Computed values

Ba₅HgSb₃ (space group P6₃/mcm, No. 193) / r2SCAN meta-GGA / unit cell volume: 715.7 Å³ / number of atoms in the cell: 18
Y₄Pd₃Ga₁₆ (space group P4/mmm, No. 123) / DFT (PBEsol) / volume of the unit cell: 410.6 Å³ / number of formula units Z: 1 / volume per atom: 17.85 Å³
HfTi₃C₂N₂ (space group I4/mmm, No. 139) / rev-vdW-DF2 / cell volume V (16 atoms): 166.5 Å³
LiGaSSe (space group I2₁2₁2₁, No. 24) / OFR2 / cell volume V: 337.1 Å³ / number of formula units Z: 4
Cu₂SnGeP₄ (space group I4̄, No. 82) / PET-OMAD-S (machine-learned potential) / unit cell volume (16 atoms): 311.8 Å³
HgWO₄ (mercury tungstate) (space group I4₁/amd, No. 141) / HSE06 hybrid DFT / unit cell volume: 365.8 Å³ / number of atoms in the cell: 24
V₄WRu (space group P4/mmm, No. 123) / DFT (PBEsol) / cell volume: 80.12 Å³ / number of formula units Z: 1
K₂Na₅O₂I₃ (space group I4/mmm, No. 139) / r2SCAN meta-GGA / cell volume V: 610.6 Å³ / number of atoms in the cell: 24
YCo2As2 (space group I4/mmm) / r2SCAN meta-GGA / unit cell volume (10 atoms): 156.9 Å³
CdGeO₃ (cadmium metagermanate) (space group R3̄c, No. 167) / r2SCAN meta-GGA / cell volume V (hexagonal axes, Z = 6): 311.3 Å³
Cs₃BiSbBr₉ (space group P3m1, No. 156) / DFT (PBEsol) / unit cell volume: 523.6 Å³ / number of atoms in the cell: 14
WRu₆Si₅ (space group Cmmm, No. 65) / PET-OMat-S (machine-learned potential) / cell volume (24 atoms): 316.3 Å³ / volume per atom: 13.18 Å³